Computed values

| Crystal | Symmetry | System | Method | Remark | Result |
|---|---|---|---|---|---|
| Ba2Sn3O8 | C2/m | (110) surface, 17.1 Å film | HSE12 | doubtful: it includes the strain energy of another functional's geometry | surface formation energy 0.83 J/m^2 |
| LiFe₂I₆(111̄) | C2/c | - | DFT (r2SCAN) | - | surface IP 6.41 eV |
| Bi₃NbO₇ | C222₁ | +2.4% biaxial strain in the (010) plane, other dimensions held | GW (G₀W₀@r2SCAN) | - | theoretical VBM–CBM gap 2.92 eV |
| Ba₂ZnAs₂ | Ibam | - | r2SCAN+rVV10, for its lowest face | - | surface formation energy per unit area 0.47 J/m^2; E_vac − E_VBM for this surface 2.77 eV |
| Rb₃NaIr₂O₈ | C2/m | - | r2SCAN shifted to the HSE06 gap | - | theoretical offset of the absorption onset above the band gap 0.03 eV; absorption threshold for vertical transitions at α = 10 μm⁻¹ 2.22 eV; α_direct at λ = 589 nm 2.8 per μm; η_max of an ideal 0.5 μm thick solar cell (direct transitions only) 22.6 % |
| 6H-perovskite Ba₃ZnRu₂O₉ | - | - | hybrid DFT (HSE06) | - | theoretical Eg (direct) 2.71 eV |
| MgCd₃Hg₂S₆ | P3m1 | +1.6% uniaxial strain along [11-20] | DFT (r2SCAN) | - | softest optical mode frequency at q = 0 (negative if unstable) 20.15 cm⁻¹ |
| amorphous silicon lanthanum aluminum oxynitride (La/(Si+La+Al) = 0.25, Al/(Si+La+Al) = 0.17, N/(N+O) = 0.45) | - | - | r2SCAN+rVV10 | a learned potential made the glass | mean Born effective charge of aluminum 2.76 e; mean Born effective charge of lanthanum 4.00 e; mean Born effective charge of nitrogen -2.43 e; mean Born effective charge of oxygen -2.09 e; mean Born effective charge of silicon 3.13 e |
| Y₆MoO₁₂ | R3̄ | +1.5% shear strain between [11-20] and [1-100] | DFT (r2SCAN) | - | softest optical mode frequency at q = 0 (negative if unstable) 109.5 cm⁻¹; orientationally averaged electronic relative permittivity εr,∞ 4.457; orientationally averaged refractive index in the long-wavelength limit 2.111 |
| Re4Si7 | P-4c2 | - | DFT (r2SCAN) | - | E_f -0.35 eV/atom |
| NaBaScF6 | P-31c | - | DFT (r2SCAN) | - | EFG Vzz (Na) 0.45 ×10²¹ V/m²; asymmetry parameter of the electric field gradient at Na 0.00; magnitude of the Na quadrupole coupling constant 1.14 MHz; highest ν_NQR(Na) 0.570 MHz; EFG Vzz (Ba) -2.82 ×10²¹ V/m²; asymmetry parameter of the electric field gradient at Ba 0.00 |
| BeMnS₂ | I4̄2d | at 4.5 GPa | HSE06+BSE | - | binding energy of the lowest Q = 0 exciton 0.403 eV; E_opt (first bright exciton) 3.435 eV; strong-absorption edge at α = 10 × 10⁴ cm⁻¹ 3.318 eV; power reflection coefficient at 589 nm 18.66 %; real part of the complex refractive index at 589 nm 2.521 |
| LaZnAsN | R3m | - | DFT (r2SCAN) | - | EFG Vzz (N) 2.57 ×10²¹ V/m²; asymmetry parameter of the electric field gradient at N 0.00; magnitude of the N quadrupole coupling constant 1.27 MHz; highest ν_NQR(N) 0.951 MHz |
| AuIn2 | Fm-3m | Y substituting for Au, 1 in 8 | hybrid DFT (HSE06) | doubtful | electronic DOS in a window of about ±0.4 eV centered on the Fermi energy 0.307 states/eV per atom |
| RuZn₈ | I4/mmm | - | DFT (r2SCAN) | - | Ru 4d contribution to N(EF) in states per eV per Ru atom 0.93; Zn 3d contribution to N(EF) in states per eV per Zn atom 0.008 |
| Li3Sc5S8 | R-3m | - | DFT (r2SCAN) | - | net spin moment 0.00 Bohr magnetons per atom |
| Ba₃WO₆ (tribarium tungstate) | C2/m | - | DFT (r2SCAN) | - | pressure shift rate of the highest-frequency vibrational mode 6.3 cm-1/GPa; mode Grüneisen parameter of the highest-frequency phonon 0.80; minimum mode Grüneisen parameter for frequencies at or above 50 cm-1 -0.1; bulk modulus B 100 GPa |
| ZrNbSi₂Sb₂ | P4mm | - | MS-PBEl | - | electronic DOS in a window of about ±0.2 eV centered on the Fermi energy 0.266 states/eV per atom |
| Ca₃AlAs₃ | Pnma | p-type carriers | HSE06 + spin-orbit coupling | - | (S²σ/τ)_max at T = 300 K subject to abs(S) ≥ 100 μV/K 3.8 ×10¹⁰ W/(m K² s) |
| Pt₉GaSn₂ | P4/mmm | - | DFT (r2SCAN) | - | real part of the dielectric constant at a wavelength of 633 nm 11; absorptive part ε2 of the complex permittivity for 633 nm light 48 |
| Ca2YCu9 | P63/mmc | - | DFT (r2SCAN) | - | unscreened intraband plasma energy 3.69 eV; minimum Drude plasma frequency over polarization directions 3.47 eV; lowest plasmon energy ħω_pl 8.92 eV; plasmonic quality factor −ε1/ε2 at 633 nm 0.94; absorptance averaged over the solar spectrum in the opaque limit 28 %; light transmittance τv of a 10 nm layer 39 % |
| trinickel boride in contact with aluminum nitride (0001) | - | - | DFT (r2SCAN) | - | areal energy density of the interface 2.35 J/m^2 |
| K2MnP2S6 | P21/c | - | r2SCAN+rVV10 and HSE06 | - | frequency of the strongest IR mode 596 cm⁻¹; integrated IR intensity (strongest peak) 798 km/mol; total integrated IR intensity 2933 km/mol; highest polar longitudinal optical phonon frequency 643 cm⁻¹ |
| EuNiO₃ | Pnma | - | r2SCAN+U | - | average Bader volume of Eu 14.3 Å³; average Bader volume of Ni 7.2 Å³; average Bader volume of O 10.9 Å³ |
| orthorhombic calcium titanate | Pnma | O 1s core electrons, reference: IrO2, in space group 136 | DFT (r2SCAN) | - | core-level binding energy referenced to the VBM 527.40 eV; core-level binding energy shift -2.60 eV; initial-state BE shift -3.79 eV; final-state contribution to the core-level shift 1.19 eV |
| NiInGaF₆ | P312 | - | r2SCAN+U and HSE06 | - | frequency of the strongest IR mode 378 cm⁻¹; integrated IR intensity (strongest peak) 798 km/mol; total integrated IR intensity 2108 km/mol; highest polar longitudinal optical phonon frequency 523 cm⁻¹ |
| RbGaH₂ | Pnma | at 300 K | DFT (r2SCAN) | - | median velocity of the phonons responsible for heat conduction 1.7 km s⁻¹; median relaxation time τ of the heat carriers 6.7 ps |
| HfTa₂Al₄ | I4/mmm | - | SevenNet-0 (machine-learned potential) | - | softest optical mode frequency at q = 0 (negative if unstable) -27.78 cm⁻¹ |
| ordered Sc₀.₂₅Ga₀.₇₅N | Cm | p-type carriers | r2SCAN + spin-orbit coupling | - | maximum power factor divided by relaxation time at 300 K 19 ×10¹⁰ W/(m K² s); maximum power factor divided by relaxation time at 600 K 38 ×10¹⁰ W/(m K² s); maximum power factor divided by relaxation time at 900 K 46 ×10¹⁰ W/(m K² s) |
| α-Al2O3 | R-3c | F on O's site next to La on Al's site | hybrid DFT (HSE06) | - | metastable trap level Et − Ev (+/0) 7.32 eV; metastable trap depth Ec − Et (+/0) 0.79 eV; metastable trap level Et − Ev (0/-) 6.59 eV; metastable trap depth Ec − Et (0/-) 1.51 eV |
| Ag₂MgSiTe₄ | I4̄2m | substitutional Al impurity at the Mg site | r2SCAN+rVV10 with HSE06 band edges | - | number of unpaired electrons in the +1 charge state 0.00; number of unpaired electrons in the 0 charge state 1 |
| Zr2Fe2Ni5 | C2/m | - | DFT (r2SCAN) | - | worst-axis ρ0λ 24.5 ×10⁻¹⁶ Ω m²; spin polarization of the current 46 % |